Crystal	Symmetry	Case	Theory	Remark	Result	measured
Pt7Pd	No. 225	-	GFN1-xTB (tight binding)	-	lowest optical phonon frequency at Γ (imaginary shown as negative) 81.07 cm^-1	-
MgLaCu2Ge2	P-3m1	-	DFT-PBEsol	-	lowest optical phonon frequency at Γ (imaginary shown as negative) 93.26 cm^-1; phonon-limited basal-plane resistivity at 300 K 22.78 uOhm cm; 300 K lattice-scattering resistivity along c 21.94 uOhm cm; electron-phonon coupling strength λ 0.365; electronic MFP λe (T = 300 K) 7.794 nm	-
PtTe	R-3m	+1.6% biaxial strain in the (0001) plane, other dimensions held	rVV10	-	lowest optical phonon frequency at Γ (imaginary shown as negative) 76.23 cm^-1	-
Ba4AgAs	P2/m	-	rVV10	-	lowest optical phonon frequency at Γ (imaginary shown as negative) 29.32 cm^-1	-
Cu2ZnPbS4	No. 121	-	optB88-vdW	-	lowest optical phonon frequency at Γ (imaginary shown as negative) 62.92 cm^-1	-
BaMgGa3	No. 119	-	PET-MAD-S 1.6 (machine-learned potential)	-	lowest optical phonon frequency at Γ (imaginary shown as negative) 76.51 cm^-1	-
LiZn2GaO4	No. 121	-	DFT-PBEsol	-	lowest optical phonon frequency at Γ (imaginary shown as negative) 149.0 cm^-1; orientationally averaged electronic relative permittivity εr,∞ 4.000; directionally averaged lattice thermal conductivity κL at 300 K 22.79 W/mK; lattice thermal conductivity perpendicular to the c axis at 300 K 21.05 W/mK; κph ∥ c at 300 K 26.26 W/mK; isotropic average of the lattice thermal conductivity tensor at 300 K in the absence of isotopic disorder 24.07 W/mK	-
Ruddlesden-Popper Ba2ZrO4	I4/mmm	-4.5% biaxial strain in the (001) plane, other dimensions held	DFT-PBEsol	-	lowest optical phonon frequency at Γ (imaginary shown as negative) 102.6 cm^-1; orientationally averaged electronic relative permittivity εr,∞ 4.656; isotropically averaged refractive index n(λ → ∞) 2.158; double refraction (ne − no) 0.018	-
CrIr5	No. 189	-	SevenNet-l3i5 (machine-learned potential)	-	lowest optical phonon frequency at Γ (imaginary shown as negative) 97.11 cm^-1	-
GeSiCSn	No. 9	-	DFT (LDA)	-	lowest optical phonon frequency at Γ (imaginary shown as negative) 101.5 cm^-1	-
CsLiCu2Br4	No. 23	-	DFT-PBEsol	-	lowest optical phonon frequency at Γ (imaginary shown as negative) 14.77 cm^-1; orientationally averaged electronic relative permittivity εr,∞ 3.350; isotropically averaged refractive index n(λ → ∞) 1.830	-
Zr3Mo3C4	No. 5	-	PET-OMAD-S (machine-learned potential)	-	lowest optical phonon frequency at Γ (imaginary shown as negative) 63.08 cm^-1	-
stannite Cu2HgGeS4	-	uniaxial strain ε = -1.5% along [110]	DFT (r2SCAN)	-	lowest optical phonon frequency at Γ (imaginary shown as negative) 43.38 cm^-1	-
1T-PdSe2	P-3m1	at 4 GPa	rVV10	doubtful: the k-mesh, or the interpolation on it, may be too coarse	lowest optical phonon frequency at Γ (imaginary shown as negative) 101.5 cm^-1	-
LaEr2Ga	P4/mmm	-	MACE-MPA-0 (machine-learned potential)	-	lowest optical phonon frequency at Γ (imaginary shown as negative) 61.24 cm^-1	-
InAl4N3As2	No. 119	-	hybrid DFT (HSE06)	-	lowest optical phonon frequency at Γ (imaginary shown as negative) 41.96 cm^-1	-
CuSbSe	No. 31	-	PET-OMat-S (machine-learned potential)	-	lowest optical phonon frequency at Γ (imaginary shown as negative) 61.99 cm^-1	-
Sc3Cu2Zn	No. 123	uniaxial strain ε = -0.5% along [110]	DFT-PBEsol	-	lowest optical phonon frequency at Γ (imaginary shown as negative) 102.9 cm^-1	-
MgZn2O3	No. 31	-	DFT-PBEsol	-	lowest optical phonon frequency at Γ (imaginary shown as negative) 67.14 cm^-1; directionally averaged lattice thermal conductivity κL at 300 K 25.02 W/mK; isotropic average of the lattice thermal conductivity tensor at 300 K in the absence of isotopic disorder 26.62 W/mK	-
CaBeF4	No. 88	-	DFT-PBEsol	-	lowest optical phonon frequency at Γ (imaginary shown as negative) 140.2 cm^-1; orientationally averaged electronic relative permittivity εr,∞ 2.254; isotropically averaged refractive index n(λ → ∞) 1.502; double refraction (ne − no) 0.005	CaBeF4 (I41/amd): refractive index = 1.393 (at 589 nm, greatest principal value)
Y2CuAu	No. 225	-	hybrid DFT (HSE06)	-	lowest optical phonon frequency at Γ (imaginary shown as negative) 53.81 cm^-1	-
Mg5SSe4	No. 139	-	MACE-MPA-0 (machine-learned potential)	-	lowest optical phonon frequency at Γ (imaginary shown as negative) 65.42 cm^-1	-
Li6S2Se	No. 139	-	PET-OMAD-S+D3(BJ) (machine-learned potential)	-	lowest optical phonon frequency at Γ (imaginary shown as negative) 121.7 cm^-1	-
chalcopyrite AgAlTe2	-	uniaxial strain ε = +0.8% along [110]	DFT (r2SCAN)	-	lowest optical phonon frequency at Γ (imaginary shown as negative) 31.74 cm^-1; orientationally averaged electronic relative permittivity εr,∞ 7.572; isotropically averaged refractive index n(λ → ∞) 2.752	-
N	No. 194	-	PET-OMAD-S+D3(BJ) (machine-learned potential)	doubtful: it relaxed to a cell whose proportions differ from the given one's by over 8%	lowest optical phonon frequency at Γ (imaginary shown as negative) 33.38 cm^-1	-
AgNCO	No. 11	-	DFT (LDA)	doubtful: it relaxed to a cell whose proportions differ from the given one's by over 8%	lowest optical phonon frequency at Γ (imaginary shown as negative) 36.49 cm^-1	-
CaO	No. 194	-	rigid-ion Morse (force field)	-	lowest optical phonon frequency at Γ (imaginary shown as negative) 162.0 cm^-1	-
Hf4CO	No. 10	-	HSEsol	-	lowest optical phonon frequency at Γ (imaginary shown as negative) 89.39 cm^-1	-
Ta2W2Mo	No. 12	-	PET-MAD-S 1.6 (machine-learned potential)	-	lowest optical phonon frequency at Γ (imaginary shown as negative) 103.3 cm^-1	-
Na2SnTeO6	No. 146	uniaxial strain ε = -2% along [0001]	DFT (r2SCAN)	-	lowest optical phonon frequency at Γ (imaginary shown as negative) 147.9 cm^-1; orientationally averaged electronic relative permittivity εr,∞ 3.127; isotropically averaged refractive index n(λ → ∞) 1.768; double refraction (ne − no) -0.199	-
Al4N3P	No. 6	-	HISS	-	lowest optical phonon frequency at Γ (imaginary shown as negative) 175.9 cm^-1	-
InGa3As3P	No. 6	-	DFT (r2SCAN)	-	lowest optical phonon frequency at Γ (imaginary shown as negative) 56.38 cm^-1	-